r2SCAN+rVV10 predicts that C$_{20}$H$_{30}$N$_{4}$O$_{10}$ (No. 2) has a mean Bader basin volume (C) of 7.4 Å³, a mean Bader basin volume (H) of 5.3 Å³, a mean Bader basin volume (O) of 17.7 Å³ and a mean Bader basin volume (N) of 10.8 Å³.

r2SCAN+U predicts that VOF2 (Cc) has a mean Bader basin volume (V) of 7.1 Å³, a mean Bader basin volume (O) of 15.2 Å³ and a mean Bader basin volume (F) of 13.7 Å³.

r²SCAN predicts that Ti$_{6}$GeC$_{3}$ (No. 11) has a mean Bader basin volume (Ti) of 10.8 Å³, a mean Bader basin volume (Ge) of 24.4 Å³ and a mean Bader basin volume (C) of 13.8 Å³.

r2SCAN+rVV10 predicts that KTlIn$_{2}$Te$_{4}$ (No. 97) has a mean Bader basin volume (K) of 20.7 Å³, a mean Bader basin volume (Tl) of 30.8 Å³, a mean Bader basin volume (In) of 22.4 Å³ and a mean Bader basin volume (Te) of 42.1 Å³.

r²SCAN gives SrIrPdGa$_{2}$ (No. 129) a mean Bader basin volume (Sr) of 17.9 Å³, a mean Bader basin volume (Ir) of 23.1 Å³, a mean Bader basin volume (Pd) of 24.5 Å³ and a mean Bader basin volume (Ga) of 16.0 Å³.

r²SCAN gives HfZr$_{2}$In (No. 123) a mean Bader basin volume (Hf) of 21.4 Å³, a mean Bader basin volume (Zr) of 19.5 Å³ and a mean Bader basin volume (In) of 27.7 Å³.

r²SCAN gives U$_{2}$RhSi$_{3}$ (No. 191) a mean Bader basin volume (U) of 21.0 Å³, a mean Bader basin volume (Rh) of 21.1 Å³ and a mean Bader basin volume (Si) of 17.7 Å³.

r²SCAN gives Ti$_{6}$RhZn$_{5}$ (No. 71) a mean Bader basin volume (Ti) of 11.5 Å³, a mean Bader basin volume (Rh) of 23.2 Å³ and a mean Bader basin volume (Zn) of 18.1 Å³.